Q: What does HSE06 give for Cu2ZnGeS3Te (Cm, monoclinic)?
A: The calculated band gap is 1.16 eV.

Q: What does HSE06 give for Mg3VO4 (Cmmm, orthorhombic)?
A: The calculated band gap is 3.18 eV.

Task: estimate the HSE06 result for PdRu8 (I4/mmm).
Answer: calculated band gap 0.00 eV

Task: estimate the HSE06 result for C11H16Cl2N2OPd (C2, monoclinic).
Answer: calculated band gap 3.98 eV

Q: What does HSE06 give for ScAsSe3 (P21/m, monoclinic)?
A: The calculated band gap is 1.30 eV.

Q: What does r2SCAN+rVV10 give for Nb3SbTe3 (P63/m, hexagonal)?
A: The calculated band gap is 0.00 eV.

Task: estimate the r2SCAN+U result for NaLi2CeBr6 (R3, rhombohedral).
Answer: calculated band gap 2.14 eV

Q: What does HSE12 give for Hf2TaW6 (C2/m)?
A: The calculated band gap is 0.00 eV.

Task: estimate the r2SCAN result for Ta4SiC2 (Cmcm, orthorhombic).
Answer: calculated band gap 0.00 eV

In experiments on LiGaTe2 (I-42d), the band gap is 2.31 eV (chalcopyrite).
Q: What does CAM-B3LYP give for chalcopyrite lithium gallium ditelluride (r2SCAN+rVV10 optimized structure)?
A: The calculated band gap is 5.02 eV.

Q: What does r2SCAN give for GeSiO4 (P-421m, tetragonal) ((001) biaxial strain, ε = -0.8%)?
A: The calculated band gap is 3.99 eV.

Task: estimate the r2SCANh result for Fr3(TeO3)At (P3, trigonal).
Answer: calculated band gap 4.40 eV

Q: What does HSE06 give for TiW2MoSi8 (Cmmm, orthorhombic)?
A: The calculated band gap is 0.00 eV.

When unstrained TiAl3 (phase not stated) is measured, the band gap is 0 eV (metallic, no gap).
Task: estimate the HSE06 result for L12 TiAl3 (Pm-3m) (-1.5% biaxial strain in the (001) plane).
Answer: calculated band gap 0.00 eV

Task: estimate the HSE06 result for GdCu2 (Imma, orthorhombic).
Answer: calculated band gap 0.00 eV

Task: estimate the HSE06 result for Ba(BF4)3 (P63/m, hexagonal).
Answer: calculated band gap 0.00 eV